Simulation summary

formula	symmetry	system	theory	remark	result
NiMnO2H2Cl2	P3m1, No. 156	-	HSE	-	calculated bandgap 3.63 eV
amorphous As16Ge9Se46Te29	-	-	r2SCAN with HSE06's shift	a learned potential made the glass; this method failed a lab check: Tauc gap, between like materials	calculated E_Tauc 1.177 eV
C16H14N2O6S2	P2_1/c, No. 14	-	r2SCAN+rVV10	-	average Bader volume of C 10.6 Å³; average Bader volume of H 5.6 Å³; average Bader volume of O 17.9 Å³; average Bader volume of N 13.9 Å³; average Bader volume of S 5.6 Å³
PuSrNa2S4	P2/m, No. 10	-	r²SCAN	-	calculated bandgap 0.63 eV
AgNi4	I4/m, No. 87	-	SOGGA	-	average volume per atom 11.5 Å3/atom
InNaGe2N4	Pc, No. 7	-	r²SCAN	-	ρ_calc 5.46 g cm⁻³; energy above the convex hull of competing phases 17 meV atom⁻¹; atomisation energy per atom 4.06 eV/atom
TiZrSe4	P2/m, No. 10	-	vdW-DF2	doubtful: the gap is so narrow that the bands may be crossed or inverted	calculated E_g (direct) 0.237 eV
Mg2MnWO6	R3	-	Boltzmann equation in r2SCAN+U	-	κ_C/(κ_P + κ_C) at T = 300 K (r2SCAN+U phonon BTE) 5.21 %; average frequency-normalised phonon broadening at 300 K at the r2SCAN+U level 2.0 %
Y5Si3	P6_3/mcm, No. 193	-	r²SCAN	-	phonon cutoff energy 36 meV
In4AlN5	Imm2	+1.2% uniaxial strain along [010]	r²SCAN	-	longest Al–neighbour distance in the first coordination sphere 1.977 angstrom; ⟨ε_⊥⟩ -0.392 %
orthorhombic VCaO3	-	-	r²SCAN	-	average volume per atom 10.7 Å3/atom
NiTi2P3O12	R-3c, No. 167	-	r2SCAN+U	has imaginary modes	frequency of the most unstable phonon mode -253 1/cm
CuCsBr2I	I4/mmm, No. 139	at the lattice parameters of CsAgBr2I	GAM	-	c11 17.15 GPa; c12 7.88 GPa; c13 3.90 GPa; c33 20.75 GPa; c44 -1.62 GPa
ULi4O5	I4/m, No. 87	electrons	r2SCAN+SOC	The electrons are so heavy that they may hop rather than move in bands, which the calculation assumes	peak relaxation-time-normalized power factor at 300 K 4.6 ×10¹⁰ W/(m K² s); peak relaxation-time-normalized power factor at 600 K 2.8 ×10¹⁰ W/(m K² s); peak relaxation-time-normalized power factor at 900 K 2.2 ×10¹⁰ W/(m K² s)
ZnMg3Ge2O8	R-3m, No. 166	-	r²SCAN	-	formation enthalpy -2.36 eV/atom
BiLiI4	P2/m, No. 10	-	r2SCAN+rVV10	-	formation enthalpy -0.79 eV/atom
HgLi2GeS2Se2	Fmm2, No. 42	+2% biaxial strain parallel to (001)	GGA-PBEsol	-	calculated E_g (direct) 1.003 eV
VTiSrO5	C2/c, No. 15	(100) face, terminated by O over O and SrTiVO	r²SCAN	-	sphere-integrated magnetic moment of the topmost vanadium atoms 0.55 μ_B
NbMn3Na4S8	R-3m, No. 166	-	r²SCAN	-	Mn atomic magnetic moment μ(Mn) 4.11 μ_B; Nb atomic magnetic moment μ(Nb) 0.40 μ_B
Nb2PtTe6	C2/m, No. 12	-	PBEsol+DMFT	-	largest screened d-shell local moment in the paramagnetic phase 0.157 μ_B; maximum instantaneous local moment of a d shell 1.748 μ_B; quasiparticle mass enhancement 1.092
TiSi5C6	R3	neutral C vacancy (site 1 of 4), 48-atom cell, from the pure elements	GGA-PBEsol	-	E_form 2.17 eV
NbAlO4	Cmmm, No. 65	+1.5% axial strain in the [100] direction	MACE-MPA-0+D3(BJ) (machine-learned potential)	-	average volume per atom 10.6 Å3/atom
InCdPSe	R3m, No. 160	-	r2SCAN+SOC	The undoped crystal's own electrons and holes change the coefficient by 10 μV/K or more up to 10¹⁸ per cm³ at 900 K, and the second set's often at heavier doping and lower temperature too. Those values hang on the gap, and on giving electrons and holes the same relaxation time. r2SCAN usually makes a gap too narrow. HSE06 gives these bands a gap of 1.29 eV	intrinsic a-axis conductivity normalised by the relaxation time τ at 600 K 0.00042 ×10¹⁸ per Ω m s; intrinsic a-axis conductivity normalised by the relaxation time τ at 900 K 0.017 ×10¹⁸ per Ω m s; intrinsic electrical conductivity in the c direction divided by the relaxation time at 600 K 0.00037 ×10¹⁸ per Ω m s; intrinsic electrical conductivity in the c direction divided by the relaxation time at 900 K 0.015 ×10¹⁸ per Ω m s
Rh3NiTi4	P4/mmm, No. 123	-	r²SCAN	-	N_3d(E_F) of Ti in states/(eV·Ti atom) 1.54; N_3d(E_F) of Ni in states/(eV·Ni atom) 0.79; N_4d(E_F) of Rh in states/(eV·Rh atom) 0.51
cubic Pd3Sn(111)/tetragonal TaO2(100)	-	-	r2SCAN+rVV10	-	W_sep 1.28 J m⁻²; shortest interfacial contact distance 2.37 angstrom; ΔΦ (film relative to the substrate) 0.36 eV
MnMgSe2	R3m, No. 160	300 K	r2SCAN+rVV10	-	κ_lat 12 W m-1 K-1; lattice thermal conductivity κ_pure of isotopically pure material 13 W m-1 K-1; phonon thermal conductivity κ_ph in grains of size 100 nm 6.0 W m-1 K-1; phonon thermal diffusivity D_ph 8.1 mm²/s; C_V 1.52 MJ/(m³ K); heat-capacity-weighted phonon–phonon linewidth in per cent of frequency 1.1
Rb2Cr2US6	C2/m	-	r2SCAN+rVV10	-	mean net atomic charge of Rb from Bader analysis 0.82 e; mean net atomic charge of Cr from Bader analysis 1.40 e; mean net atomic charge of U from Bader analysis 2.11 e; mean net atomic charge of S from Bader analysis -1.09 e
GaMn3N	Pm-3m, No. 221	-	r²SCAN	-	Ga atomic magnetic moment μ(Ga) -0.08 μ_B
GdB12	Fm-3m, No. 225	-	r²SCAN	-	reflectance at 450 nm 41 %; reflectance at 550 nm 33 %; reflectance at 633 nm 30 %; reflectance at 650 nm 29 %
Al3ZnSr2	Cm, No. 8	(20-1) face, terminated by Sr over Al and Al and, on the other side, terminated by Sr over Al and Zn	r²SCAN	-	average surface energy of the two slab faces 0.61 J m⁻²; directionally averaged mean tensile surface stress f 0.7 N/m
SnIrLa3	Pnma, No. 62	-	r²SCAN	-	EFG V_zz (Sn) 3.88 ×10²¹ V/m²; electric field gradient asymmetry η at the tin nucleus 0.67
SrCaO4	C2, No. 5	-	r2SCANh	-	calculated bandgap 4.71 eV